We ran PET-OMAD-S (machine-learned potential) on Mg3CdO4 (Pmmm) and found that its lowest optical-branch frequency at the BZ center (negative for an imaginary mode) is 107.5 cm-1, its average linear thermal expansion coefficient at 300 K is 11.57 ppm/K, its Grüneisen parameter at 300 K is 1.655, its constant-pressure heat capacity at 300 K is 164.24 J/(mol K) and its S at 298.15 K is 151.84 J/(mol K).